First-principles data

Formula & Space group & Method & Result \\
\hline
Tb$_{6}$OsIr & Pmc2$_{1}$ & r2SCAN & cell volume V (16 atoms) 429.0 Å³ \\
Tb$_{2}$SnI$_{2}$ & R-3m & vdW-DF3-opt2 & cell volume V (hexagonal axes, Z = 3) 513.6 Å³ \\
TiMoBr$_{2}$Cl$_{4}$ & P2/c & r2SCAN+U+rVV10 & cell volume V 415.7 Å³; number of formula units Z 2 \\
Ba$_{2}$ZrTiO$_{6}$ & P4/mmm & PBE & cell volume V 141.5 Å³; number of formula units Z 1 \\
Y$_{3}$C$_{2}$ & Fddd & PBEsol & cell volume V 1579 Å³; number of formula units Z 16; volume per atom 19.74 Å³ \\
Al$_{3}$GaTe$_{2}$SeS & Cm & rVV10 & cell volume V 453.3 Å³; number of formula units Z 2 \\
Ti & Fm-3m & r2SCAN & cell volume V 69.48 Å³; number of atoms in the cell 4 \\
BaBi$_{2}$S$_{4}$ & P-6 & r2SCAN+rVV10 & cell volume V 1696 Å³; number of atoms in the cell 63 \\
chromatite (CaCrO$_{4}$) & - & r2SCAN & cell volume V (24 atoms) 326.9 Å³; volume per atom 13.62 Å³ \\
SBr$_{3}$ & Cm & rev-vdW-DF2 & cell volume V (16 atoms) 466.0 Å³ \\
Fe$_{3}$Pd & Immm & PBEsol & cell volume V 98.59 Å³; number of atoms in the cell 8 \\
In$_{2}$TeS & Fmmm & MACE-MPA-0 (machine-learned potential) & cell volume V 997.6 Å³; number of formula units Z 8; volume per atom 31.18 Å³ \\
Ti$_{3}$AlP$_{4}$ & P3m1 & r2SCAN+rVV10 & cell volume V 1323 Å³; number of atoms in the cell 80; volume per atom 16.54 Å³ \\
In$_{4}$Te$_{2}$S & Pnnm & r2SCAN+rVV10 & cell volume V (28 atoms) 845.0 Å³ \\
ScAlN$_{2}$ & P3m1 & PBEsol & cell volume V 49.06 Å³; number of formula units Z 1; volume per atom 12.27 Å³ \\
Er$_{5}$Rh$_{2}$Zn$_{2}$ & I4/mmm & r2SCAN & cell volume V 391.9 Å³; number of atoms in the cell 18 \\
PdNi$_{2}$ & Immm & PBEsol & cell volume V 71.37 Å³; number of atoms in the cell 6; volume per atom 11.89 Å³ \\
Zr$_{13}$Co$_{8}$Au$_{6}$Sn$_{13}$ & R3 & r2SCAN & cell volume V (hexagonal axes, Z = 3) 2425 Å³ \\
BaTaN$_{2}$ & P4/nmm & r2SCAN & cell volume V 137.8 Å³; number of atoms in the cell 8; volume per atom 17.23 Å³ \\
Pd4Au2Al & P1 & r2SCAN & cell volume V (14 atoms) 216.9 Å³; volume per atom 15.49 Å³ \\
SrGe2O & R3m & r2SCAN & cell volume V (hexagonal axes, 12 atoms) 256.1 Å³ \\
Hf$_{3}$MnN & Cmcm & r2SCAN & cell volume V 327.8 Å³; number of atoms in the cell 20 \\
NbIr$_{2}$Zn & I4/mmm & r2SCAN & cell volume V 118.8 Å³; number of formula units Z 2 \\
Cd$_{2}$SnSe$_{3}$S & Cc & PET-OMAD-S (machine-learned potential) & cell volume V 769.1 Å³; number of atoms in the cell 28 \\